DFT results

* Sr₂MgIn₃ (Cm): r²SCAN shear modulus 25.1 GPa, Young's modulus 61.4 GPa, Poisson ratio 0.22, density 5.00 g/cm³, hydrostatic bulk modulus 36.4 GPa, universal anisotropy index 0.34
* HfTiN (C2/m): r²SCAN shear modulus 91.0 GPa, Young's modulus 234 GPa, Poisson ratio 0.29, density 9.53 g/cm³, hydrostatic bulk modulus 182 GPa, universal anisotropy index 3.2
* Bi3CrO7 (C2221): r2SCAN+U shear modulus 66.3 GPa, Young's modulus 171 GPa, Poisson ratio 0.29, density 8.86 g/cm³, hydrostatic bulk modulus 136 GPa, universal anisotropy index 0.11
* V₆CoGe (Pm3̄): r²SCAN shear modulus 95.9 GPa, Young's modulus 248 GPa, Poisson ratio 0.29, density 7.07 g/cm³, hydrostatic bulk modulus 197 GPa, universal anisotropy index 0.07
* BaMo₆O₁₂ (R3̄): r²SCAN shear modulus 69 GPa, Young's modulus 172 GPa
* MgSiS₃ (P2₁/m): r2SCAN+rVV10 shear modulus 17.6 GPa, Young's modulus 43.3 GPa, Poisson ratio 0.23, density 2.30 g/cm³, hydrostatic bulk modulus 21.9 GPa, universal anisotropy index 4.9
* ScNiCuSi2 (I-4m2): r²SCAN shear modulus 70.8 GPa, Young's modulus 183 GPa, Poisson ratio 0.29, density 5.27 g/cm³, hydrostatic bulk modulus 144 GPa, universal anisotropy index 0.11
* NbMnGe (P6̄2m): r²SCAN shear modulus 90.3 GPa, Young's modulus 226 GPa, Poisson ratio 0.25, density 7.93 g/cm³, hydrostatic bulk modulus 153 GPa, universal anisotropy index 0.43
* LaIr3Ge2 (P6/mmm): r²SCAN shear modulus 102 GPa, Young's modulus 261 GPa, Poisson ratio 0.28, density 13.5 g/cm³, hydrostatic bulk modulus 192 GPa, universal anisotropy index 0.11
* Ba₃Cu₂Fe₂O₅Se₂ (I4/mmm): r²SCAN shear modulus 46.6 GPa, Young's modulus 120 GPa, Poisson ratio 0.28, density 6.40 g/cm³, hydrostatic bulk modulus 90.2 GPa, universal anisotropy index 0.42
* W2IrPt (Pmmm): r²SCAN shear modulus 186 GPa, Young's modulus 472 GPa, Poisson ratio 0.27, density 20.8 g/cm³, hydrostatic bulk modulus 337 GPa, universal anisotropy index 0.87
* Pd₅HgSe (P4/mmm): r²SCAN shear modulus 43.4 GPa, Young's modulus 118 GPa, Poisson ratio 0.36, density 11.6 g/cm³, hydrostatic bulk modulus 146 GPa, universal anisotropy index 0.28
* La₂Ga₃Sn₃ (Pmmm): r²SCAN shear modulus 29.6 GPa, Young's modulus 76.1 GPa, Poisson ratio 0.29, density 7.03 g/cm³, hydrostatic bulk modulus 59.0 GPa, universal anisotropy index 0.50
* MgGaF₅ (C222₁): r²SCAN shear modulus 48 GPa, Young's modulus 123 GPa
* AgInTeSe (Cc): r2SCAN+rVV10 shear modulus 13.2 GPa, Young's modulus 36.3 GPa, Poisson ratio 0.38, density 5.86 g/cm³, hydrostatic bulk modulus 48.6 GPa, universal anisotropy index 1.1
* Os₃Te₈ (R3̄): r²SCAN shear modulus 57 GPa, Young's modulus 136 GPa
* Mn₅Fe₅Si₆ (Amm2): r²SCAN shear modulus 81 GPa
* Mg₃Ni₃MnO₈ (R3̄m): r2SCAN+U shear modulus 104 GPa, Young's modulus 259 GPa, Poisson ratio 0.24, density 4.92 g/cm³, hydrostatic bulk modulus 167 GPa, universal anisotropy index 0.01
* dilithium tungstate-IV: r²SCAN shear modulus 31.1 GPa, Young's modulus 82.5 GPa, Poisson ratio 0.33, density 6.04 g/cm³, hydrostatic bulk modulus 78.7 GPa, universal anisotropy index 3.0
* Cs2Na2B10O17 (C2/c): r²SCAN shear modulus 24.9 GPa, Young's modulus 61.0 GPa, Poisson ratio 0.22, density 3.01 g/cm³, hydrostatic bulk modulus 30.4 GPa, universal anisotropy index 4.3
* MgNiPdO₄ (Imma): r2SCAN+U shear modulus 57.6 GPa, Young's modulus 155 GPa, Poisson ratio 0.34, density 5.52 g/cm³, hydrostatic bulk modulus 165 GPa, universal anisotropy index 0.77
* Ba8Ca7CdMo8F56 (P1): r2SCAN+U shear modulus 20 GPa, Young's modulus 53 GPa
* Ba₂LaTe₃ (P3̄m1): r2SCAN+rVV10 shear modulus 22.2 GPa, Young's modulus 56.3 GPa, Poisson ratio 0.27, density 5.61 g/cm³, hydrostatic bulk modulus 40.6 GPa, universal anisotropy index 2.4
* YSc5Cu6 (Immm): r²SCAN shear modulus 39.1 GPa, Young's modulus 103 GPa, Poisson ratio 0.31, density 5.47 g/cm³, hydrostatic bulk modulus 90.9 GPa, universal anisotropy index 0.03